Calculated properties

Ti2Pt2S3Se5 [Pm] by optB88-vdW => conventional cell volume 258.9 Å³, number of formula units Z 1
SrYAl4 [F-43m] by OFR2 => unit-cell volume (Z = 4) 509.5 Å³, volume per atom 21.23 Å³
ordered MoAs0.75P0.25 [Pm] by r²SCAN => cell volume (8 atoms) 126.7 Å³, volume per atom 15.83 Å³
ordered Mg0.2Zn0.8O [I-4m2] by vdW-DF2 => volume of the unit cell (20 atoms) 257.9 Å³
Y2InN3 [P-3m1] by GGA-PBE => volume of the unit cell 84.84 Å³, number of formula units Z 1
CuNbO3 [C2/m] by r2SCAN+U+rVV10 => cell volume V 530.4 Å³, number of formula units Z 8
Ge2Si3 [R3m] by GFN1-xTB (tight binding) => volume of the unit cell (hexagonal axes) 684.7 Å³, number of formula units Z 6
V6PdGa [Pm-3] by r²SCAN => unit cell volume (Z = 1) 110.2 Å³
Rb3Pm2ErS6 [C2/m] by r2SCAN+rVV10 => conventional cell volume (24 atoms) 667.9 Å³
Ba2MgS2Cl2 [I4/mmm] by rev-vdW-DF2 => cell volume V (14 atoms) 396.9 Å³
Cd2Mg5S4Se3 [R3m] by GGA-PBEsol => unit-cell volume (hexagonal axes, Z = 3) 1035 Å³
ordered Mg0.75Hg0.25Te [P-43m] by r2SCAN+rVV10 => volume of the conventional unit cell (8 atoms) 269.7 Å³
AcTaO4 [P2_1/c] by r²SCAN => unit-cell volume (Z = 4) 383.3 Å³
AgPt2Zn [I-4m2] by GGA-PBEsol => unit-cell volume (8 atoms) 120.2 Å³, volume per atom 15.02 Å³
Hg3SeTe2 [C2] by GGA-PBEsol => unit-cell volume (Z = 2) 342.0 Å³
Mg3AlO2 [P6_3/mmc] by r²SCAN => unit-cell volume (12 atoms) 149.0 Å³
Si3As4 [P6_3/m] by PET-OMat-S (machine-learned potential) => cell volume (14 atoms) 357.3 Å³, volume per atom 25.52 Å³
Cd2SiO4 [Fddd] by r²SCAN => volume of the unit cell 700.6 Å³, number of atoms in the cell 56
Sr2GeO4 [I4/mmm] by MACE-MPA-0 (machine-learned potential) => conventional cell volume (Z = 2) 188.3 Å³
Pd2AgCu2In [P3m1] by SevenNet-0 (machine-learned potential) => unit cell volume (6 atoms) 94.25 Å³, volume per atom 15.71 Å³
SrAg3 [R-3m] by SOGGA => unit cell volume (hexagonal axes) 287.2 Å³, number of atoms in the cell 12
Au7Cu [I4/mmm] by r²SCAN => unit cell volume 269.7 Å³, number of formula units Z 2
TlPdF5 [P2_12_12_1] by r²SCAN => cell volume (28 atoms) 435.1 Å³
Ni12Cu4Zn6PbBi2 [P4/mmm] by r²SCAN => cell volume (25 atoms) 343.0 Å³
CdHgZnTe3 [Imm2] by DFT-LDA => unit-cell volume (12 atoms) 374.2 Å³, volume per atom 31.18 Å³
chalcopyrite CuAlTe2 by r2SCAN+rVV10 => cell volume (Z = 4) 433.0 Å³
V2P [Amm2] by r²SCAN => volume of the conventional unit cell 526.3 Å³, number of atoms in the cell 42
Bi2SbTe4 [Imma] by r²SCAN => cell volume V 992.1 Å³, number of formula units Z 4
Sr2TaN3 [C2/c] by r2SCAN+rVV10 => unit cell volume 841.4 Å³, number of formula units Z 8
YSc4N5 [R-3m] by PET-MAD-S 1.6 (machine-learned potential) => conventional cell volume (hexagonal axes) 357.4 Å³, number of formula units Z 3, volume per atom 11.91 Å³
LaYPd2 [Amm2] by r²SCAN => conventional cell volume (Z = 2) 191.5 Å³, volume per atom 23.94 Å³
AgBeAsO4 [I-4] by r²SCAN => conventional cell volume (Z = 2) 175.6 Å³, volume per atom 12.54 Å³